Simulation summary

crystal	symmetry	functional	result	experimental value
BaGa₂Sn₄	No. 65	r²SCAN	distance to the convex hull 136 meV per atom; cohesive energy per atom 3.16 eV/atom; density of states at the Fermi level 0.44 per eV per atom; unrenormalized Sommerfeld coefficient γ_0 7.21 mJ/(mol K²); ρ 6.43 g/cm3; heat of formation with spin-orbit effects included -0.194 eV/atom	-
AlPd₆W	No. 123	r²SCAN	distance to the convex hull 73 meV per atom; cohesive energy per atom 4.82 eV/atom; density of states at the Fermi level 0.53 per eV per atom; unrenormalized Sommerfeld coefficient γ_0 10.00 mJ/(mol K²); ρ 12 g/cm3; heat of formation with spin-orbit effects included -0.298 eV/atom	-
Mg₃Pt₁₂Y	No. 123	r²SCAN	distance to the convex hull 10 meV per atom; cohesive energy per atom 5.56 eV/atom; density of states at the Fermi level 0.90 per eV per atom; unrenormalized Sommerfeld coefficient γ_0 33.9 mJ/(mol K²); ρ 16.57 g/cm3; heat of formation with spin-orbit effects included -0.690 eV/atom	-
SrLaAgGe	F-43m	r²SCAN	distance to the convex hull 106 meV per atom; cohesive energy per atom 3.67 eV/atom; density of states at the Fermi level 0.18 per eV per atom; unrenormalized Sommerfeld coefficient γ_0 1.72 mJ/(mol K²); ρ 6.11 g/cm3	-
Ga₁₂LaRh₆	No. 166	r²SCAN	distance to the convex hull 66 meV per atom; cohesive energy per atom 4.33 eV/atom; density of states at the Fermi level 0.26 per eV per atom; unrenormalized Sommerfeld coefficient γ_0 11.8 mJ/(mol K²); ρ 8.36 g/cm3	-
Mg4Rh3	I4/mmm	r²SCAN	distance to the convex hull 6 meV per atom; cohesive energy per atom 3.76 eV/atom; density of states at the Fermi level 0.42 per eV per atom; unrenormalized Sommerfeld coefficient γ_0 7.00 mJ/(mol K²); ρ 6.15 g/cm3	-
Ba5Au3	P63/mcm	r²SCAN	distance to the convex hull 33 meV per atom; cohesive energy per atom 3.15 eV/atom; density of states at the Fermi level 0.78 per eV per atom; unrenormalized Sommerfeld coefficient γ_0 14.72 mJ/(mol K²); ρ 6.93 g/cm3; heat of formation with spin-orbit effects included -0.590 eV/atom	-
CSbY₂	No. 166	r²SCAN	distance to the convex hull 136 meV per atom; cohesive energy per atom 5.40 eV/atom; density of states at the Fermi level 0.26 per eV per atom; unrenormalized Sommerfeld coefficient γ_0 2.44 mJ/(mol K²); ρ 5.85 g/cm3; heat of formation with spin-orbit effects included -0.800 eV/atom	-
BCo	No. 62	r²SCAN	distance to the convex hull 0.0 meV per atom; cohesive energy per atom 5.75 eV/atom; density of states at the Fermi level 0.11 per eV per atom; unrenormalized Sommerfeld coefficient γ_0 0.54 mJ/(mol K²); ρ 7.67 g/cm3	Sommerfeld coefficient 0.66 mJ/(mol K²), density 7.25 g/cm³ (291 K)
CGe₂Nb₂Y₂	No. 139	r²SCAN	distance to the convex hull 109 meV per atom; cohesive energy per atom 5.95 eV/atom; density of states at the Fermi level 0.52 per eV per atom; unrenormalized Sommerfeld coefficient γ_0 8.54 mJ/(mol K²); ρ 6.35 g/cm3	-
h-N₃W₂	-	r²SCAN+rVV10	distance to the convex hull 380 meV per atom; cohesive energy per atom 6.48 eV/atom; density of states at the Fermi level 0.37 per eV per atom; unrenormalized Sommerfeld coefficient γ_0 4.35 mJ/(mol K²); ρ 12.22 g/cm3; heat of formation with spin-orbit effects included -0.216 eV/atom	-
Mg3Au12Ga	P4/mmm	r²SCAN	distance to the convex hull 43 meV per atom; cohesive energy per atom 3.36 eV/atom; density of states at the Fermi level 0.30 per eV per atom; unrenormalized Sommerfeld coefficient γ_0 11.4 mJ/(mol K²); ρ 15.05 g/cm3; heat of formation with spin-orbit effects included -0.304 eV/atom	-
CoS2	Pnnm	r²SCAN	distance to the convex hull 0.0 meV per atom; cohesive energy per atom 4.00 eV/atom; density of states at the Fermi level 0.33 per eV per atom; unrenormalized Sommerfeld coefficient γ_0 2.31 mJ/(mol K²); ρ 4.73 g/cm3	CoS2 (Pa-3): Sommerfeld coefficient 25.8 mJ/(mol K²) (single crystal); CoS2 (cattierite, Pa-3): density 4.82 g/cm³ (from X-ray cell)
Ce₃Rb₃Se₈Tl	No. 166	r²SCAN+rVV10	distance to the convex hull 72 meV per atom; cohesive energy per atom 4.24 eV/atom; density of states at the Fermi level 1.10 per eV per atom; unrenormalized Sommerfeld coefficient γ_0 38.8 mJ/(mol K²); ρ 5.01 g/cm3; heat of formation with spin-orbit effects included -1.604 eV/atom	-
Al₂Er₃Ni₆	No. 229	r²SCAN	distance to the convex hull 0.0 meV per atom; density of states at the Fermi level 0.51 per eV per atom; unrenormalized Sommerfeld coefficient γ_0 13.2 mJ/(mol K²); ρ 8.85 g/cm3	-
MgNi₄Ti₃	No. 166	r²SCAN	distance to the convex hull 45 meV per atom; cohesive energy per atom 4.62 eV/atom; density of states at the Fermi level 0.75 per eV per atom; unrenormalized Sommerfeld coefficient γ_0 14.08 mJ/(mol K²); ρ 6.20 g/cm3	-
CrPd5Ag2	I4/mmm	r²SCAN	distance to the convex hull 11 meV per atom; cohesive energy per atom 3.82 eV/atom; density of states at the Fermi level 0.79 per eV per atom; unrenormalized Sommerfeld coefficient γ_0 14.88 mJ/(mol K²); ρ 10.8 g/cm3	-
FeMnOTe	No. 11	r²SCAN	distance to the convex hull 89 meV per atom; cohesive energy per atom 4.20 eV/atom; density of states at the Fermi level 0.28 per eV per atom; unrenormalized Sommerfeld coefficient γ_0 2.60 mJ/(mol K²); ρ 5.55 g/cm3; heat of formation with spin-orbit effects included -0.944 eV/atom	-
FeNi2	Cmcm	r²SCAN	distance to the convex hull 21 meV per atom; cohesive energy per atom 4.76 eV/atom; density of states at the Fermi level 0.60 per eV per atom; unrenormalized Sommerfeld coefficient γ_0 4.26 mJ/(mol K²); ρ 8.73 g/cm3	FeNi2 (awaruite, Pm-3m): density 8.1 g/cm³ (natural mineral, specific gravity, minor Co, S and SiO2)
Mn₅TaV₄	No. 123	r²SCAN	distance to the convex hull 25 meV per atom; cohesive energy per atom 4.46 eV/atom; density of states at the Fermi level 0.52 per eV per atom; unrenormalized Sommerfeld coefficient γ_0 12.3 mJ/(mol K²); ρ 8.03 g/cm3; heat of formation with spin-orbit effects included -0.182 eV/atom	-
C₂InTaV₂	No. 194	r²SCAN	distance to the convex hull 8 meV per atom; cohesive energy per atom 6.36 eV/atom; density of states at the Fermi level 0.47 per eV per atom; unrenormalized Sommerfeld coefficient γ_0 6.66 mJ/(mol K²); ρ 9.19 g/cm3; heat of formation with spin-orbit effects included -0.542 eV/atom	-
NiIrTe6	R-3	r²SCAN	distance to the convex hull 122 meV per atom; cohesive energy per atom 3.29 eV/atom; density of states at the Fermi level 0.56 per eV per atom; unrenormalized Sommerfeld coefficient γ_0 10.56 mJ/(mol K²); ρ 8.56 g/cm3; heat of formation with spin-orbit effects included -0.112 eV/atom	-
BaNSbSr₂	No. 123	r²SCAN+rVV10	distance to the convex hull 46 meV per atom; cohesive energy per atom 3.85 eV/atom; density of states at the Fermi level 0.02 per eV per atom; unrenormalized Sommerfeld coefficient γ_0 0.25 mJ/(mol K²); ρ 5.06 g/cm3; heat of formation with spin-orbit effects included -1.112 eV/atom	-
Ca4AuZn	P4/mmm	r²SCAN	distance to the convex hull 39 meV per atom; cohesive energy per atom 2.58 eV/atom; density of states at the Fermi level 0.71 per eV per atom; unrenormalized Sommerfeld coefficient γ_0 10.02 mJ/(mol K²); ρ 3.92 g/cm3; heat of formation with spin-orbit effects included -0.385 eV/atom	-